Computed values

Q: What does DFT (r2SCAN) give for SrW<sub>4</sub>Ge in I4/mmm?
A: The cell volume per atom is 18.9 Å^3/atom.

Task: estimate the DFT (r2SCAN) result for Sc<sub>2</sub>MoRh<sub>5</sub>B<sub>2</sub> in P4/mbm.
Answer: wavelength at the reflectance minimum 660 nm and reflectivity at the dip wavelength 48 %

Q: What does DFT (r2SCAN) give for ScAu in Pnma?
A: The ε<sub>2</sub>^inter(0.5 eV) is 67, the ε<sub>2</sub>^inter(0.75 eV) is 46, the ε<sub>2</sub>^inter(1 eV) is 32, the ε<sub>2</sub>^inter(1.25 eV) is 25, the ε<sub>2</sub>^inter(1.5 eV) is 20 and the ε<sub>2</sub>^inter(2 eV) is 14.

Task: estimate the HSEsol result for Ta<sub>5</sub>Fe<sub>4</sub>Cu in P4/mmm (lattice fixed to that of Hf<sub>5</sub>Fe<sub>4</sub>Cu).
Answer: density of states N(E) averaged over approximately E<sub>F</sub> ± 0.2 eV 0.619 states/eV per atom, spin polarization near the Fermi level 9.67 % and largest atomic spin magnetic moment 2.469 Bohr magnetons

Q: What does DFT (r2SCAN) give for Cu<sub>2</sub>Ga<sub>2</sub>O<sub>5</sub> in P-1?
A: The E<sub>f</sub> is -1.45 eV atom⁻¹.

Q: What does r²SCAN and r²SCAN+rVV10 give for Bi<sub>4</sub>SiTe<sub>7</sub> in P-3m1 (remark: has imaginary modes)?
A: The ε<sub>inf</sub> is 29.2, the refractive index n is 5.40, the Δn is 1.120, the normal-incidence reflectivity from ε<sub>∞</sub> is 0.473, the electronic polarizability is 85.8 Å³ per formula unit and the maximum polar LO phonon wavenumber is 225 1/cm.

Q: What does hybrid DFT (HSE06) give for a nitrogen dopant on an oxygen site (N<sub>O</sub>) in Ga(IO<sub>3</sub>)<sub>3</sub> (gallium iodate) in P6<sub>3</sub> (direct coordinates 0.13 0.55 0.79, Wyckoff symbol 6c)?
A: The triple donor level (3+/2+) above E<sub>v</sub> is 0.82 eV, the triple donor level (3+/2+) below E<sub>c</sub> is 4.09 eV, the double donor level (2+/+) above E<sub>v</sub> is 1.18 eV, the double donor level (2+/+) below E<sub>c</sub> is 3.72 eV, the donor level (+/0) above E<sub>v</sub> is 1.25 eV and the donor level (+/0) below E<sub>c</sub> is 3.66 eV.

Q: What does r²SCAN+U give for a (10-10) slab of Ba<sub>2</sub>NiTeO<sub>6</sub> in P-3m1?
A: The E<sub>surf</sub> is 1.04 J/m2.